| formula | symmetry | case | functional | formation energy with Fermi level in mid gap [eV] |
|---|---|---|---|---|
| ilmenite-type ZnTiO3 | R-3 | Zn on Ti's site, in the growth that favours it most | r2SCAN with HSE06 band edges | 1.12 |